Calculated properties

| compound | symmetry | system | method | lowest ω_opt(Γ) (< 0 if imaginary) [1/cm] |
|---|---|---|---|---|
| Al1 Cr6 Ge1 | Pm-3 | - | GGA-PBEsol | 166.6 |
| TiO | P-62m | -2.4% biaxial strain in the (10-10) plane, other dimensions held | r²SCAN | 264.6 |